When GaF$_3$ (gallium trifluoride) (#167) is calculated with PET-OMAD-S (machine-learned potential), the direction-averaged CLTE at room temperature is 22.88 ×10⁻⁶ K⁻¹, the in-plane (⊥ c) coefficient of linear thermal expansion at room temperature is 35.42 ×10⁻⁶ K⁻¹, the α$_c$ at room temperature is -2.202 ×10⁻⁶ K⁻¹, the mean Gruneisen parameter ⟨γ⟩ (300 K) is 0.745, the C$_p$ at room temperature is 83.68 J/(mol K) and the S at 298.15 K is 88.16 J/(mol K). Experimentally, it has a heat capacity of 89 J/(mol K) (298.15 K) and a standard entropy of 96 J/(mol K) (298 K).
When Mn2InP2 (Cmmm) is calculated with PBEsol+DMFT (remark: not the ground state), the electronic specific-heat coefficient γ is 46.570 mJ/(mol K²).
When SrPt3P (P4/nmm) is calculated with DFT (r2SCAN), the superconducting pairing gap is 2.6 meV, the superconducting gap spread is 67 %, the London length λ$_L$ is 120 nm, the ξ is 7.4 nm, the γ (with electron-phonon mass enhancement) is 26 mJ/(K² mol of formula units) and the total DOS at the Fermi level (both spins) is 0.43 per eV per atom. Measurements on it find a Sommerfeld coefficient of 12.7 mJ/(mol K²) (polycrystal, specific heat).
We ran r²SCAN+rVV10 on Ba$_4$AuGa (#123) and found that its energy above the convex hull is 15 meV per atom, its atomisation energy per atom is 3.05 eV/atom, its DOS at the Fermi level is 0.73 per eV per atom, its bare electronic specific heat coefficient γ is 10.38 mJ/(mol K²), its density is 5.37 g/cm^3 and its formation energy with SOC is -0.420 eV/atom.
We ran r²SCAN+rVV10 on a-Si$_{0.82}$Zr$_{0.18}$O$_{0.494}$N$_{1.004}$ (remark: a learned potential made the glass) and found that its vibrational contribution to the entropy at room temperature is 1.48 k_B per atom and its zero-point energy per atom is 103 meV per atom.
When ordered Ca$_2$Ge$_{0.5}$Si$_{0.5}$ (#166) is calculated with DFT (r2SCAN), the vib. entropy (50 K) is 8.4 J/(mol K), the vib. entropy (100 K) is 32.1 J/(mol K), the vib. entropy (200 K) is 72.9 J/(mol K), the vib. entropy (298 K) is 100.2 J/(mol K), the vib. entropy (600 K) is 151.2 J/(mol K) and the vib. entropy (1000 K) is 189.0 J/(mol K).
We ran DFT (r2SCAN) on D03 YMg$_3$ and found that its energy above the convex hull is 0.0 meV per atom, its atomisation energy per atom is 2.41 eV/atom, its DOS at the Fermi level is 0.45 per eV per atom, its bare electronic specific heat coefficient γ is 4.20 mJ/(mol K²) and its density is 2.75 g/cm^3.
When TiSb (titanium monoantimonide) (#198) is calculated with PBEsol+DMFT, the electronic specific-heat coefficient γ is 3.450 mJ/(mol K²).